Calculated properties

- MgCuP [P63mc]: r2SCAN+rVV10 cell volume V (Z = 2) 88.30 Å³, volume per atom 14.72 Å³
- hexagonal YMgPt$_2$P$_2$ [P6$_3$/mmc]: r2SCAN unit cell volume (Z = 2) 210.7 Å³, volume per atom 17.56 Å³
- monoclinic Li$_2$FeS$_2$ [P2/m]: PBE unit cell volume 160.8 Å³, number of atoms in the cell 10
- cadmoselite (CdSe): RPBE cell volume 124.2 Å³, number of formula units Z 2
- tetragonal Ta$_3$Mo$_2$Rh [P4/mmm]: PBEsol volume of the unit cell 96.80 Å³, number of formula units Z 1, volume per atom 16.13 Å³
- rhombohedral Al$_2$B$_3$P$_4$As [R3m]: LDA cell volume (hexagonal axes) 448.6 Å³, number of formula units Z 3
- monoclinic Hf$_3$TiS$_4$Se$_4$ [Cm]: rVV10 unit cell volume 566.7 Å³, number of formula units Z 2, volume per atom 23.61 Å³
- tetragonal Y$_6$Ru$_4$ZnCd [P4/mmm]: r2SCAN unit-cell volume 508.7 Å³, number of formula units Z 2, volume per atom 21.19 Å³
- Cu2O(SO4) [C2/m]: r2SCAN volume of the unit cell 381.1 Å³, number of atoms in the cell 32
- monoclinic Au$_{10}$InSn [C2/m]: r2SCAN+SOC volume of the conventional unit cell (Z = 2) 434.0 Å³
- BeC2N4H2 [Cc]: PBE cell volume (Z = 4) 506.2 Å³
- tetragonal Ru$_2$GeGa [P4/mmm]: PET-OMat-S (machine-learned potential) cell volume V (4 atoms) 55.72 Å³
- tetragonal Cs$_2$RbKCl$_4$ [P4/mmm]: r2SCAN+rVV10 unit cell volume 250.6 Å³, number of formula units Z 1
- orthorhombic CaZrSi$_2$ [Amm2]: MACE-MPA-0 (machine-learned potential) cell volume V (Z = 2) 159.2 Å³
- monoclinic IrPtRh$_2$ [P2/m]: r2SCAN+SOC volume of the unit cell 56.95 Å³, number of atoms in the cell 4
- Na2CdGeSe3Te [Cm]: MACE-MPA-0 (machine-learned potential) cell volume 468.9 Å³, number of atoms in the cell 16
- tetragonal Ca$_2$ZnPtN [P4/mmm]: optB88-vdW volume of the unit cell (Z = 1) 91.53 Å³, volume per atom 18.31 Å³
- tetragonal RaRh$_2$Ge$_2$ [I4/mmm]: r2SCAN cell volume V (10 atoms) 225.1 Å³
- orthorhombic FeCoB$_2$ [Pmn2$_1$]: PET-OMat-S (machine-learned potential) unit-cell volume (8 atoms) 62.90 Å³
- Al3V2As3 [R32]: PBEsol cell volume (hexagonal axes, 24 atoms) 367.3 Å³
- hexagonal CaIrO$_3$ [P6$_3$22]: PBEsol cell volume V (10 atoms) 133.7 Å³
- Ag2Nb2O3Se3 [R3]: PBE conventional cell volume (hexagonal axes, 30 atoms) 548.5 Å³
- SrN2 [I4/mmm]: RPBE cell volume V (Z = 2) 97.74 Å³
- W2ZrSi2 [I4/mmm]: SevenNet-l3i5 (machine-learned potential) conventional cell volume 172.8 Å³, number of atoms in the cell 10
- orthorhombic Cd$_3$Be$_2$Te$_5$ [Imm2]: PBEsol conventional cell volume (Z = 2) 576.0 Å³
- cubic Be$_{15}$Tm$_6$Fe$_8$ [Fm$\bar{3}$m]: PBE cell volume V (116 atoms) 1464 Å³
- rhombohedral Nb$_3$SeS$_5$ [R3]: HSE06+D3(BJ) unit cell volume (hexagonal axes) 487.9 Å³, number of formula units Z 3, volume per atom 18.07 Å³
- hexagonal Ga$_2$SeS [P$\bar{6}$m2]: r2SCAN+rVV10 cell volume V 184.8 Å³, number of formula units Z 2
- trigonal InSb$_{10}$Te [P3m1]: r2SCAN+rVV10 volume of the unit cell 367.7 Å³, number of formula units Z 1
- hexagonal Ta$_2$WN$_3$ [P$\bar{6}$2m]: PBEsol volume of the conventional unit cell (Z = 1) 66.56 Å³, volume per atom 11.09 Å³
- monoclinic Pd$_5$Zn [C2/m]: HSE06 volume of the conventional unit cell (Z = 2) 176.8 Å³, volume per atom 14.74 Å³
- trigonal TlBiSe$_2$ [P$\bar{3}$m1]: r2SCAN+rVV10 conventional cell volume (4 atoms) 119.3 Å³, volume per atom 29.83 Å³